DFT results

compound; symmetry; case; method; result; experimental value
melilite-type MgBa2Ge2O7; -; at 600 K; r2SCAN meta-GGA; "phonon frequency below which 50% of the heat is carried for a grain size of 100 nm 48 cm⁻¹; phonon frequency below which 90% of the heat is carried for a grain size of 100 nm 364 cm⁻¹"; -
K2CoO6H6; R-3; -; r²SCAN+U shifted to the HSE06 gap; "ordinary refractive index at 589 nm 1.87; refractive index n in the crystallographic c direction at λ = 589 nm 1.91"; -
In0.5Ga0.5Sb/In0.25Al0.25Ga0.5As0.5Sb0.5 on GaSb(001); -; -; HSE06 with spin–orbit coupling; "conduction-band edge of In0.25Al0.25Ga0.5As0.5Sb0.5 above that of In0.5Ga0.5Sb -0.0912 eV; valence-band edge of In0.5Ga0.5Sb above that of In0.25Al0.25Ga0.5As0.5Sb0.5 0.447 eV; theoretical band gap Eg of In0.5Ga0.5Sb 0.328 eV; theoretical band gap Eg of In0.25Al0.25Ga0.5As0.5Sb0.5 0.684 eV"; -
In2SiF6; Fmmm; -; HSE06 hybrid DFT; theoretical bandgap energy 3.02 eV; -
intermetallic YbAg2; I4/mmm; -; r2SCAN meta-GGA; "volume-normalized absorption cross section of a small nanosphere in water (400–700 nm) 30 μm²/μm³; volume-normalized absorption cross section of a small nanosphere in water (700–1350 nm) 5.5 μm²/μm³"; -
Y4Rh12Si; Im-3m; -; r2SCAN meta-GGA; K0 177 GPa; -
film of Ba4As2O (001) (I4/mmm) on CdGeAs2 (100) (I-42d); -; -; r²SCAN+rVV10 with HSE06 band edges; "valence-band edge of Ba4As2O above that of CdGeAs2 -0.0493 eV; conduction-band edge of Ba4As2O above that of CdGeAs2 0.629 eV"; -
SrSnO3 (strontium tin oxide); Imma; -; AK13; theoretical bandgap energy 2.66 eV; SrSnO3 (Pnma): optical gap 3.88 eV (298 K, direct allowed transition, undoped, UV-visible absorption)